DFT results

MgZn2SeTe2 (P3m1, trigonal) by DFT-r2SCAN → softest optical mode frequency at q = 0 (negative if unstable) 36.49 cm^-1, average lattice thermal conductivity at 300 K 6.800 W/(m K), lattice contribution to the thermal conductivity normal to the c axis at 300 K 7.014 W/(m K), c-axis component of the lattice thermal conductivity tensor at 300 K 6.372 W/(m K), mean κ_lat of the monoisotopic crystal at T = 300 K 7.053 W/(m K)
ZrAuCuAl (F-43m, cubic), at the lattice parameters of ZrNiCuAl by DFT-HSE06 → softest optical mode frequency at q = 0 (negative if unstable) 141.4 cm^-1